First-principles data

Formula; Space group; Case; Method; Remark; Result
La2Ni4Ge3Sb; P-4m2; 121Sb Mössbauer spectrum; r²SCAN; -; "Sb isomer shift δ (vs. InSb) 1.29 mm/s; nuclear quadrupole coupling constant of antimony 8.88 mm/s; Vzz(Sb) -20.2 ×10²¹ V/m²; quadrupole asymmetry parameter for antimony 0.00"
Fm-3m Th(111) on P6322 CaTa4O11(11-20); -; -; r2SCAN+rVV10; this method failed a lab check: work of separation; work of separation (WoS) 2.14 J m-2